compound, space group, method, result
AgCdGaTe3, Cc, HSE06, cell volume 777.2 Å³; number of formula units Z 4
r-BN, "R3m, rhombohedral", r²SCAN+rVV10, cell volume (hexagonal axes) 52.83 Å³; number of atoms in the cell 6